According to r2SCAN with spin–orbit coupling, Cs2HgSe2 (Pbam) has a valence-band spin splitting Δv of 0.00 meV, an α (VB spin splitting) of 0.00 eV Å, a conduction band spin-splitting energy of 0.00 meV and a conduction band spin splitting parameter αc of 0.00 eV Å.
According to r2SCAN with spin–orbit coupling, LiClF (P-1) has a valence-band spin splitting Δv of 0.00 meV, an α (VB spin splitting) of 0.00 eV Å, a conduction band spin-splitting energy of 0.00 meV and a conduction band spin splitting parameter αc of 0.00 eV Å.
At the r2SCAN with spin–orbit coupling level, Na4Tl3InO8 (R-3m) shows a valence-band spin splitting Δv of 0.00 meV, an α (VB spin splitting) of 0.00 eV Å, a conduction band spin-splitting energy of 0.00 meV and a conduction band spin splitting parameter αc of 0.00 eV Å.
At the r2SCAN with spin–orbit coupling level, LiYW2O8 (lithium yttrium tungstate) (P2/c) shows a valence-band spin splitting Δv of 0.00 meV, an α (VB spin splitting) of 0.00 eV Å, a conduction band spin-splitting energy of 0.00 meV and a conduction band spin splitting parameter αc of 0.00 eV Å.
At the r2SCAN with spin–orbit coupling level, tremolite Ca2Mg5Si8O22(OH)2 shows a valence-band spin splitting Δv of 0.00 meV, an α (VB spin splitting) of 0.00 eV Å, a conduction band spin-splitting energy of 0.00 meV and a conduction band spin splitting parameter αc of 0.00 eV Å.
At the r2SCAN with spin–orbit coupling level, KS2 (I-42d) shows a valence-band spin splitting Δv of 0.00 meV and a conduction band spin-splitting energy of 3 meV.
At the r2SCAN with spin–orbit coupling level, BiInO3 (bismuth indate) (R-3) shows a valence-band spin splitting Δv of 0.00 meV, an α (VB spin splitting) of 0.00 eV Å, a conduction band spin-splitting energy of 0.00 meV and a conduction band spin splitting parameter αc of 0.00 eV Å.
According to r2SCAN with spin–orbit coupling, orthorhombic silver sulphate has a valence-band spin splitting Δv of 0.00 meV, an α (VB spin splitting) of 0.00 eV Å, a conduction band spin-splitting energy of 0.00 meV and a conduction band spin splitting parameter αc of 0.00 eV Å.
According to r2SCAN with spin–orbit coupling, C18H22N2O4 (P-1) has a valence-band spin splitting Δv of 0.00 meV, an α (VB spin splitting) of 0.00 eV Å, a conduction band spin-splitting energy of 0.00 meV and a conduction band spin splitting parameter αc of 0.00 eV Å.
At the r2SCAN with spin–orbit coupling level, Na2UO2Cl4 (C2/m) shows a valence-band spin splitting Δv of 0.00 meV, an α (VB spin splitting) of 0.00 eV Å, a conduction band spin-splitting energy of 0.00 meV and a conduction band spin splitting parameter αc of 0.00 eV Å.
At the r2SCAN with spin–orbit coupling level, K2AuTlO (P21/m) shows a valence-band spin splitting Δv of 0.00 meV, an α (VB spin splitting) of 0.00 eV Å, a conduction band spin-splitting energy of 0.00 meV and a conduction band spin splitting parameter αc of 0.00 eV Å.
At the r2SCAN with spin–orbit coupling level, thortveitite-type calcium pyroarsenate shows a valence-band spin splitting Δv of 0.00 meV, an α (VB spin splitting) of 0.00 eV Å, a conduction band spin-splitting energy of 0.00 meV and a conduction band spin splitting parameter αc of 0.00 eV Å.
According to r2SCAN with spin–orbit coupling, NaSbH2Cl8 (C2/m) has a valence-band spin splitting Δv of 0.00 meV, an α (VB spin splitting) of 0.00 eV Å, a conduction band spin-splitting energy of 0.00 meV and a conduction band spin splitting parameter αc of 0.00 eV Å.
At the r2SCAN with spin–orbit coupling level, C14H18CdO12S2 (P-1) shows a valence-band spin splitting Δv of 0.00 meV, an α (VB spin splitting) of 0.00 eV Å, a conduction band spin-splitting energy of 0.00 meV and a conduction band spin splitting parameter αc of 0.00 eV Å.
At the r2SCAN with spin–orbit coupling level, C10H14O (Cmc21) shows a valence-band spin splitting Δv of 0.00 meV and a conduction band spin-splitting energy of 0.00 meV.
According to r2SCAN with spin–orbit coupling, Ca3Zn(SeO3)4 (I41/a) has a valence-band spin splitting Δv of 0.00 meV, an α (VB spin splitting) of 0.00 eV Å, a conduction band spin-splitting energy of 0.00 meV and a conduction band spin splitting parameter αc of 0.00 eV Å.